Simulation summary

Crystal & Symmetry & Method & Remark & Result \\
\hline
Ga₂O₄Pb & Ama2, No. 40 & DFT-HSE06 & - & unit cell volume (Z = 4) 430.4 Å³ \\
TaCo & Pm-3m & DFT-PBEsol & not the ground state & unit cell volume 28.21 Å³; number of formula units Z 1; volume per atom 14.11 Å³ \\
Fe₂O₅Sr₃ & Cmmm, No. 65 & r2SCAN+U & - & unit cell volume 283.8 Å³; number of atoms in the cell 20 \\
C₄Nb₃Zr & I4/mmm, No. 139 & DFT-r2SCAN & - & unit cell volume (Z = 2) 186.4 Å³; volume per atom 11.65 Å³ \\
F₁₁Fe₆O & Cm, No. 8 & r2SCAN+U & - & unit cell volume 432.7 Å³; number of formula units Z 2 \\
LiLu₂Te₃ & Immm, No. 71 & r2SCAN+rVV10 & - & unit cell volume 321.1 Å³; number of atoms in the cell 12 \\
AlC₂InMo₄ & P6̄m2, No. 187 & PET-OMat-S (machine-learned potential) & - & unit cell volume 112.7 Å³; number of formula units Z 1 \\
Ag₂HgSSe₃Sn & Cm, No. 8 & r2SCAN+rVV10 & - & unit cell volume (Z = 2) 427.0 Å³ \\
SnGeBi4Se8 & Cm & PBE+D3(BJ) & - & unit cell volume (28 atoms) 765.7 Å³ \\
Ga₂Pd₅Pt & I4/mmm, No. 139 & MACE-MPA-0 (machine-learned potential) & - & unit cell volume (16 atoms) 245.2 Å³ \\
AlCo₂Sc₂ & Immm, No. 71 & DFT-r2SCAN & - & unit cell volume 158.9 Å³; number of formula units Z 2 \\
CaHgO₂ & R3̄m, No. 166 & WC & - & unit cell volume (hexagonal axes) 202.3 Å³; number of atoms in the cell 12 \\